DFT results

FeBrCl (Cmc21, no. 36)
functional: r2SCAN+U+rVV10
formation energy from the elements: -1.02 eV atom⁻¹

BaRhAl11 (C2/m)
functional: DFT-r2SCAN
plasma energy ħω_p: 5.41 eV
rms electron group velocity at EF: 7.65 ×10⁵ m/s
resistivity–mean free path product (ρλ): 13.9 ×10⁻¹⁶ Ω m²
smallest principal plasma frequency: 4.06 eV
maximum Drude plasma frequency: 6.47 eV
resistivity scaling figure of merit ρλ for the best axis: 10.3 ×10⁻¹⁶ Ω m²